{"compound": "HfTiAl4", "space_group": "F-43m", "system": "point defect Zn_Al, 1 in 32", "method": "SCAN+rVV10", "density of states within about 0.4 eV of the Fermi energy [states/eV per atom]": 0.378}